Calculated properties

Calculations on orthorhombic Ta3W2Mo (Cmmm, no. 65) with PET-OMat-S (machine-learned potential) yield a unit cell volume of 204.2 Å³, a number of formula units Z of 2 and a volume per atom of 17.02 Å³. With r²SCAN+rVV10, we obtain for tetragonal NaN3 (I4/mcm, no. 140) a unit cell volume (16 atoms) of 193.8 Å³. With DFT (PBEsol), we obtain for tetragonal Rb2N3I (P4/mbm, no. 127) a cell volume V (Z = 2) of 308.4 Å³. Calculations on monoclinic K6Hg3O (C2/m, no. 12) with DFT (LDA) yield a volume of the unit cell (Z = 2) of 664.0 Å³.